DFT results

Crystal; Symmetry; Functional; Result
Rb2AgNbO4; I-4; DFT-r2SCAN; "average partial charge on rubidium by Bader partitioning 0.85 e; average partial charge on silver by Bader partitioning 0.63 e; average partial charge on niobium by Bader partitioning 2.61 e; average partial charge on oxygen by Bader partitioning -1.24 e"
V6Mo5Ni; Immm; DFT-r2SCAN; N(EF) 0.57 per eV per atom
C-type Lu2O3; -; DFT-r2SCAN; highest polar LO phonon frequency 617 1/cm
PaUTi; P-3m1; HSE06, intrinsic part, bands filled at 300 K; "intrinsic spin Hall conductivity calculated with HSE06 -271 ħ/e S/cm; HSE06 spin Hall conductivity with spin polarization parallel to the spin current 321 ħ/e S/cm"